Compound	Functional	Remark	Result
Sr$_2$Nb$_5$O$_9$(001) [P4/mmm]/Rh$_2$S$_3$(100) [Pbcn] stack	r²SCAN+rVV10 with HSE06 band edges	this method failed a lab check: a barrier's change between two metals on one substrate	electron barrier 0.30 eV; hole barrier 0.85 eV
C49-TiSi2 on Si(001), with segregated C	r²SCAN with HSE06 band edges	this method failed its lab check	electron barrier 0.54 eV; hole barrier 0.58 eV
film of Pt$_3$Sn(111) on Ti-terminated PbTiO$_3$(100)	r²SCAN+rVV10 with HSE06 band edges	-	electron barrier 1.41 eV
Cu$_3$Se$_2$/diamond(111) interface	r²SCAN with HSE06 band edges	this method failed its lab check	electron barrier 3.92 eV; hole barrier 1.37 eV
monolayer SnO on VTe2	r²SCAN+rVV10 with HSE06 band edges	this method failed a lab check: a barrier's change between two contacts, against spectra	electron barrier 2.51 eV; hole barrier 1.478 eV
Ag/H-terminated diamond(100) interface	r²SCAN with HSE06 band edges	this method failed its lab check	electron barrier 4.78 eV; hole barrier 0.52 eV
Ta$_2$C(01$\bar{1}$1) [P$\bar{3}$m1]/ZnS(110) [F$\bar{4}$3m] stack	r²SCAN+rVV10 with HSE06 band edges	this method failed a lab check: a barrier's change between two metals on one substrate	electron barrier 0.953 eV; hole barrier 2.45 eV
ScP/GaN(0001) interface	r²SCAN with HSE06 band edges	this method failed its lab check	electron barrier 1.57 eV; hole barrier 1.59 eV
P-421c Pd4Se(100) on F-43m InSb(110)	r²SCAN+rVV10 with HSE06 band edges	this method failed a lab check: a barrier's change between two metals on one substrate	electron barrier -0.138 eV; hole barrier 0.227 eV
film of In(101) on Sn-terminated CaSnO$_3$(010)	r²SCAN+rVV10 with HSE06 band edges	-	electron barrier 1.07 eV
V$_3$Ir/InAlAs$_2$(110) interface	r²SCAN with HSE06 band edges	this method failed its lab check	electron barrier 0.52 eV; hole barrier 0.84 eV
I4/mmm VNi3(001) on P4/nmm WO3(001)	r²SCAN+rVV10 with HSE06 band edges	this method failed a lab check: a barrier's change between two metals on one substrate	electron barrier -0.48 eV; hole barrier 2.15 eV
NiAl(110) [Pm$\bar{3}$m]/Mg$_2$Sn(111) [Fm$\bar{3}$m] stack	r²SCAN+rVV10 with HSE06 band edges	this method failed a lab check: a barrier's change between two metals on one substrate	electron barrier -0.13 eV; hole barrier 0.17 eV
Mo$_5$Si$_3$(100) [I4/mcm]/RuSi(100) [P2$_1$3] stack	r²SCAN+rVV10 with HSE06 band edges	this method failed a lab check: a barrier's change between two metals on one substrate	electron barrier 0.42 eV; hole barrier 0.28 eV
NiGe/BeTe(110) interface	r²SCAN with HSE06 band edges	this method failed a lab check: a barrier's change between two contacts on one III–V crystal; this method failed a lab check: a barrier's change between two nitrides or other such compounds on Si or Ge	electron barrier 1.76 eV; hole barrier 0.65 eV
NbIr$_3$(111) [Pm$\bar{3}$m]/WSe$_2$(0001) [P6$_3$/mmc] stack	r²SCAN+rVV10 with HSE06 band edges	this method failed a lab check: a barrier's change between two metals on one substrate	electron barrier 0.48 eV; hole barrier 0.94 eV